Computed values

[PET-MAD, harmonic, at constant volume, on a structure that the potential relaxed and DFT didn't] Pt2Ge3 [P63/mmc]: harmonic heat capacity at 298 K by a learned potential = 120.0 J/(mol K)
[r²SCAN+rVV10] tetragonal La₂CaSbN [P4/mmm]: energy above hull = 70 meV/atom, cohesive energy = 4.90 eV/atom, states at Fermi level = 0.62 per eV per atom, unenhanced Sommerfeld coefficient = 7.30 mJ/(mol K²), density = 6.05 g/cm³, formation energy with spin-orbit coupling = -1.242 eV/atom
[r2SCAN meta-GGA] trigonal V₆C₅: vibrational entropy (50 K) = 2 J/(mol K), vibrational entropy (100 K) = 19 J/(mol K), vibrational entropy (200 K) = 79 J/(mol K), vibrational entropy (298 K) = 143 J/(mol K), vibrational entropy (600 K) = 296 J/(mol K), vibrational entropy (1000 K) = 427 J/(mol K)
[r²SCAN+rVV10] amorphous 54SnO₂–25.5Ga₂O₃–20.4In₂O₃ (mol%) (remark: a learned potential made the glass): vibrational entropy at 300 K = 2.44 k_B per atom, zero-point energy = 67.4 meV/atom